First-principles data

With r2SCAN, we obtain for Y6Co2Te (Immm) a formation enthalpy of -0.32 eV per atom.
With r2SCAN, we obtain for spinel MgIn2S4 a bulk modulus divided by modulus of rigidity of 2.63, a speed of longitudinal sound waves of 5.20 km s⁻¹, a shear-wave speed cs of 2.61 km s⁻¹, an average acoustic velocity of 2.93 km s⁻¹, a TD of 309 K and a minimum lattice thermal conductivity of 0.73 W/mK.
Calculations on Rh5PdAl4 (P4/mmm, No. 123) with r2SCAN yield an unscreened Drude plasma energy of 4.11 eV, an unscreened plasma energy (minimum over polarisation directions) of 2.29 eV, a first (lowest) plasmon energy of 19.31 eV, a negative of the ratio of the real to the imaginary part of the permittivity at 633 nm of 0.30, a solar absorptance of an opaque sample of 40 % and a visible light transmission (VLT) through a 10 nm film of 27 %.
With r2SCAN+rVV10 with HSE06 band edges, we obtain for Fm-3m Al(111) on P-3m1 HfSe2(0001) (remark: this method failed a lab check: a barrier's change between two metals on one substrate) a barrier height ΦBn of 0.20 eV and a barrier height ΦBp of 0.80 eV.
Calculations on BaLaCuS3 (Pnma, No. 62) with r2SCAN yield a position of the strongest infrared absorption band of 183 1/cm, an intensity of the strongest IR band of 658 km/mol, a summed IR intensity ΣI_IR of 2299 km/mol and a largest ωLO among the polar modes of 294 1/cm.
With r2SCAN, we obtain for Y2In3Ge3 (Pmmm, No. 47) a germanium 4s occupation number per atom of 1.5, a Ge 4s-band center vs. EF (occupied states) of -8.09 eV, a germanium 4p occupation number per atom of 2.6 and a Ge 4p-band center vs. EF (occupied states) of -2.97 eV.
With r2SCAN, we obtain for C14 ZrAl2 a maximum phonon frequency of 482 1/cm, a mean phonon frequency of 243 1/cm, a Debye temperature from the mean phonon frequency of 466 K, a largest gap in the phonon spectrum of 0 1/cm, a zero-point energy (ZPE) of 45.2 meV/atom and a gravimetric heat capacity at constant volume (298 K) of 0.455 J g⁻¹ K⁻¹.
Calculations on InAl2CrS6 (C2/c, No. 15) with r2SCAN yield an elastic stiffness constant C46 of 11.0 GPa.
Calculations on KF (100) [Fm-3m] on a CaF2 (110) [Fm-3m] substrate, lattice match 2 with r2SCAN+rVV10 yield a work of separation of 0.431 J/m², a closest atomic contact across the interface of 2.27 angstrom and a dipole-induced potential shift at the interface of -0.354 eV.
With r2SCAN+U, we obtain for Cs2KMn3F12 (C2/c, No. 15) a minimum manganese–fluorine bond distance d_min of 1.82 angstrom, a minimum potassium–fluorine bond distance d_min of 2.64 angstrom and a minimum cesium–fluorine bond distance d_min of 2.96 angstrom.
With MACE-MPA-0 (machine-learned potential), we obtain for Sn5STe4 (R-3m, No. 166) a lowest optical-branch frequency at the BZ center (negative for an imaginary mode) of -37.22 1/cm.
Calculations on Pt2HfSn (Cmcm, No. 63) with r2SCAN yield an imaginary part of the interband dielectric function at 0.5 eV of 41, an imaginary part of the interband dielectric function at 0.75 eV of 21, an imaginary part of the interband dielectric function at 1 eV of 23, an imaginary part of the interband dielectric function at 1.25 eV of 27, an imaginary part of the interband dielectric function at 1.5 eV of 24 and an imaginary part of the interband dielectric function at 2 eV of 21.